## Pt4Tm3 in R-3
r²SCAN results
unscreened free-carrier plasma energy ħω_p: 3.11 eV
minimum unscreened ħω_p over polarizations: 3.01 eV
lowest plasmon excitation energy: 13.21 eV
plasmonic figure of merit −ε′/ε″ at 633 nm: 0.10
solar absorptance of an opaque sample: 40 %
visible light transmission (VLT) through a 10 nm film: 24 %